DFT results

HoRh [Pm-3m] by LDA => unit cell volume (2 atoms) 36.56 Å³
Sb2As2TeSe5 [Cm] by r2SCAN+D3(BJ) => unit cell volume (20 atoms) 539.8 Å³
Ca2Ag [#140] by HSE06 => cell volume V 384.7 Å³, number of atoms in the cell 12
awaruite (Ni3Fe) by MEAM (force field) => unit cell volume 44.88 Å³, number of atoms in the cell 4
Bi2AlI5 [P21/m] by r2SCAN+rVV10 => cell volume V 666.6 Å³, number of formula units Z 2, volume per atom 41.66 Å³
La2Cu2Au3 [C2/m] by PET-OMAD-S (machine-learned potential) => conventional cell volume 282.0 Å³, number of formula units Z 2, volume per atom 20.14 Å³
Cs2SF4Cl2 [#87] by HSE06 => unit cell volume 509.6 Å³, number of formula units Z 2
Ir4HgGa3 [#123] by PET-MAD-S 1.6 (machine-learned potential) => unit cell volume (8 atoms) 117.7 Å³
NaTl3VCl6 [#166] by r2SCAN+U => unit cell volume (hexagonal axes, 33 atoms) 996.3 Å³
TiCoNiSn [F-43m] by r²SCAN => cell volume V (16 atoms) 225.0 Å³
SrAgCuSiSe4 [#82] by HSE06+D3 => cell volume V (16 atoms) 361.3 Å³, volume per atom 22.58 Å³
LaAcCl6 [P-1] by r2SCAN+rVV10 => cell volume V (Z = 2) 439.5 Å³, volume per atom 27.47 Å³